First-principles data

BaFeAsO₆ in P312 | MACE-MPA-0 (machine-learned potential) (remark: not the ground state) | unit cell volume (Z = 1) 130.6 Å³
Zr₂N₂ICl in C2/m | r2SCAN+rVV10 | volume of the unit cell 463.9 Å³ | number of formula units Z 4 | volume per atom 19.33 Å³
Ba₂Np₂O₇ in Imma | r2SCAN+U | cell volume V (Z = 4) 752.8 Å³
NaCaTi₂W₂Co₄GeAs₅ in Pm | DFT (r2SCAN) | cell volume V (16 atoms) 274.6 Å³
PdHf₈Sb₄Te₈ in R3̄m | DFT (r2SCAN) | volume of the unit cell (hexagonal axes, Z = 3) 1712 Å³ | volume per atom 27.18 Å³
Cu₄CdMgSn₂S₈ in P4̄2m | DFT-PBEsol | unit-cell volume (16 atoms) 327.6 Å³ | volume per atom 20.47 Å³
Li5Cu3O6 in P1 | DFT (r2SCAN) | conventional cell volume (14 atoms) 144.1 Å³
In₄Sb₃N in P4̄3m | DFT-PBEsol | unit-cell volume (Z = 1) 230.0 Å³
CsKSr₂Cl₆ in Pmc2₁ | r2SCAN+rVV10 | cell volume V (20 atoms) 655.4 Å³ | volume per atom 32.77 Å³
Cu2AuSn2 in P3m1 | PET-OMat-S (machine-learned potential) | unit cell volume (5 atoms) 96.09 Å³
ZnSc₂GeO₆ in P3̄m1 | r2SCAN+D3(BJ) | unit cell volume (10 atoms) 117.2 Å³
Ti3PtS8 in R-3m | PET-MAD-S 1.6 (machine-learned potential) | unit-cell volume (hexagonal axes, Z = 3) 708.6 Å³